Calculated properties

Compound & Space group & Method & Remark & Total spin moment [μB/formula unit] \\
\hline
Hg$_{2}$Te$_{5}$Zn$_{3}$ & P$\bar{6}$m2 & r2SCAN+rVV10 & - & 0.00 \\
S$_{13}$Ti$_{7}$ & P321 & r2SCAN+rVV10 & the magnetic order is undecided & 2.0 \\
C$_{3}$Lu$_{2}$Y$_{2}$ & I2$_{1}$3 & r2SCAN+rVV10 & - & 0.00 \\
CsS$_{4}$SbSn$_{2}$ & R$\bar{3}$m & r2SCAN+rVV10 & - & 0.00 \\
BaCoNd$_{2}$O$_{5}$ & Immm & r2SCAN+U & 4f moments left out & 0.00 \\
CoRh2O4 & Fd-3m & r2SCAN+U & - & 0.00 \\
LaMgO$_{6}$SrTa & P2$_{1}$ & HSE06 & - & 0.00 \\
CoPd$_{2}$ & I4/mmm & HSE06 & - & 2.80 \\
AlCo$_{2}$Mo & Fm$\bar{3}$m & PBEsol & - & 2.47 \\
Bi$_{4}$Cs$_{3}$KO$_{24}$Ra$_{4}$Te$_{4}$ & P$\bar{4}$2m & PBEsol & - & 0.00 \\
CuIn & Pnma & r2SCAN & - & 0.00 \\
BeILa & P$\bar{3}$m1 & PBE & - & 0.00 \\
As$_{2}$CrTi & P$\bar{3}$m1 & r2SCAN+SOC & - & 0.01 \\
CuNaSb & F$\bar{4}$3m & r2SCAN & - & 0.00 \\
Ba$_{3}$Ir$_{2}$O$_{9}$ & R$\bar{3}$c & r2SCAN & - & 0.00 \\
Rb2K2OF2 & Cmmm & r2SCAN & - & 0.00 \\